Calculated properties

With r2SCAN, we obtain for the (001) surface of K6Ti2O7 (P21/c) (ending in O over K and TiO, from the bulk band edges) a CBM depth below vacuum of 0.87 eV.

With HSE06, we obtain for a (010)-oriented surface of double perovskite Sr₂InOsO₆ (top layer O, then O, from the bulk band edges) a CBM depth below vacuum of 3.34 eV.

Calculations on a sheet of PbI2 (+0.5% biaxial strain in its plane) with WC yield a CBM depth below vacuum of 3.92 eV.

Calculations on a (011)-oriented surface of orthorhombic Y₂Mo₃O₁₂ (Pbcn, #60) (top layer O (out of 3 O), then O, MoO, O, O, O, 2 O (out of 3 O) and O, from the bulk band edges) with HSE06 yield a CBM depth below vacuum of 3.90 eV.

Calculations on a (101̄0)-oriented surface of NaYTl₂Cl₆ (R3̄, #148) (8.7 Å film) with TM yield a CBM depth below vacuum of 2.69 eV.

With N12, we obtain for a (112̄0)-oriented surface of Y₂ScAlO₆ (R3̄, #148) (5.5 Å film) a CBM depth below vacuum of 2.10 eV.

Calculations on a (112̄0)-oriented surface of CuInO₃ (R3m, #160) (5.1 Å film) with r2SCAN+D4 yield a CBM depth below vacuum of 5.51 eV.

Calculations on a (101̄1)-oriented surface of InAlO₃ (P6₃/mmc, #194) (top layer half a layer of In, then 2 O, from the bulk band edges) with HSE06 yield a CBM depth below vacuum of 2.42 eV.

Calculations on a (100)-oriented surface of Ba₃AlAs₃ (Cmce, #64) (top layer 2 Ba, then 2 As, from the bulk band edges) with HSE06 yield a CBM depth below vacuum of 1.97 eV.

With r2SCAN, we obtain for a (011)-oriented surface of orthorhombic TlNO₃ (top layer O, then N and O, from the bulk band edges) a CBM depth below vacuum of 3.37 eV.

With r2SCAN, we obtain for a (111)-oriented surface of La₂Cu₂O₅ (Pbam, #55) (top layer O (out of LaCuO), then La, Cu, O, O, LaCu (out of LaCuO) and O, from the bulk band edges) a CBM depth below vacuum of 3.99 eV.

With HSE06, we obtain for a (010)-oriented surface of CaH₂PbO₂Br₂ (Cm, #8) (5.8 Å film) a CBM depth below vacuum of 2.97 eV.

With r2SCAN+rVV10, we obtain for the (100) surface of tetragonal TlS (I4/mcm) (ending in S over 2 Tl, from the bulk band edges) a CBM depth below vacuum of 4.96 eV.

With HSE06, we obtain for a (403̄)-oriented surface of beta-Bi₂Ti₄O₁₁ (top layer O, then O and O, from the bulk band edges) a CBM depth below vacuum of 4.49 eV.

With r2SCAN, we obtain for a (103)-oriented surface of SrLa₂Ta₂N₆ (I4/mmm, #139) (top layer N, then La and N, from the bulk band edges) a CBM depth below vacuum of 2.71 eV.

Calculations on a (110) film of La2Ti2O7 (about 12 Å thick (on the ordered crystal's own axes), with Se for the outermost O) with LDA+SOC yield a CBM depth below vacuum of 3.67 eV.

With r2SCAN, we obtain for the (10-10) surface of Rb2LiCrI6 (P-3m1) (6.8 Å film) a CBM depth below vacuum of 4.12 eV.

With PBEsol, we obtain for the (110) surface of CdZnS2 (Pmc21) (6.8 Å film) a CBM depth below vacuum of 4.05 eV.

With HSE06, we obtain for a (001)-oriented surface of InGaAlSb₃ (Imm2, #44) (top layer half a layer of In, then Sb and Ga, from the bulk band edges) a CBM depth below vacuum of 3.55 eV.